Calculated properties

Nb2Cd3Bi4 in P-43m
functional: PBEsol
unit cell volume (Z = 1): 275.4 Å³

Cs2NiAs2 in P2_1/c, #14
functional: r2SCAN
unit cell volume (Z = 2): 402.0 Å³

Zr2Au3In2 in R-3m
functional: PBEsol
unit cell volume (hexagonal axes, 21 atoms): 441.7 Å³
volume per atom: 21.04 Å³

HfTiSi in P-62m
functional: PBEsol
unit cell volume (9 atoms): 150.9 Å³

BaNi2F7 in R-3m
functional: r2SCAN+U
unit cell volume (hexagonal axes, 60 atoms): 827.4 Å³

Y6Co2Ga in Immm, #71
functional: r2SCAN
unit cell volume (36 atoms): 895.0 Å³

Ga2PAs in Pmn2_1, #31
functional: LDA
unit cell volume: 169.3 Å³
number of formula units Z: 2

Pt12AlGa3 in P-42m, #111
functional: MACE-MPA-0 (machine-learned potential)
unit cell volume: 244.7 Å³
number of formula units Z: 1
volume per atom: 15.29 Å³